Calculated properties

r2SCAN run on PtAg2 (P-3m1) finished: N(EF) = 0.35 per eV per atom
PBEsol run on RuCo5Cu2 (Immm), +4.5% shear strain between [001] and [100] finished: magnetic moment = 1.03 Bohr magnetons per atom
r2SCAN run on Mn₄Sb₃Te (P6̄m2) finished: N(EF) = 0.37 per eV per atom
r2SCAN run on Al₂Se₃ (Cc) finished: bulk modulus K = 33 GPa
r2SCAN run on Ru₂YLaSi₂ (P4mm) finished: imaginary part of the interband dielectric function at 3 eV = 11, imaginary part of the interband dielectric function at 5 eV = 10
r²SCAN+rVV10 shifted to the HSE06 gap run on GaTeF (Pnnm) finished: refractive index for 589 nm light polarised parallel to the a-axis = 2.47, index of refraction along b at a wavelength of 589 nm = 2.42, real part of the refractive index for E ∥ c at 589 nm = 2.85
PBEsol run on CuZr₂Hf (P4/mmm) finished: density of states N(E) averaged over approximately EF ± 0.2 eV = 0.794 states/eV per atom, average Fermi velocity = 2.915 10⁵ m/s, G_VRH = 49.02 GPa, polycrystalline Young's modulus (Hill) = 128.9 GPa, elastic stiffness coefficient c11 = 186.7 GPa, elastic stiffness coefficient c12 = 63.81 GPa
r2SCAN run on ZnAu₃ (R2) finished: unscreened plasma frequency = 5.07 eV, rms electron group velocity at EF = 8.99 ×10⁵ m/s, ρλ = 18.6 ×10⁻¹⁶ Ω m², plasma frequency along the direction where it is lowest = 4.86 eV, maximum plasma energy ħω_p = 5.18 eV, ρλ product along the best axis = 17.3 ×10⁻¹⁶ Ω m²
r2SCAN run on YCo (P63/mmc) finished: maximum local magnetic moment = 1.36 μ_B, saturation magnetisation μ_0M_s = 0.00 T, modulus of the electron spin polarization P(EF) = 0.00 %, E(lowest non-FM order) − E(FM) = -42 meV per magnetic atom [measured: YCo (amorphous): saturation moment per atom 0.3 μB (film, 4.2 K)]
r2SCAN run on Ca₂SiO₃Cl₂ (I4/m) finished: electron effective mass = 0.50 mₑ
HSE06 run on SnMg₆S₈ (Fm3̄m) finished: HSE06 maximum zone-center phonon frequency without the non-analytical term correction = 364 cm⁻¹, IR intensity of the strongest mode (HSE06) = 7611 km/mol per formula unit, HSE06 total integrated infrared absorption intensity per unit volume = 27.83 km/mol per Å³, HSE06-calculated ratio of the strongest infrared line's strength to the summed strength of all lines = 96 %, position of the strongest IR peak (HSE06) = 232 cm⁻¹
r2SCAN run on Cu₃PtLa₂ (Fmmm) finished: magnetic moment = 0.00 Bohr magnetons per atom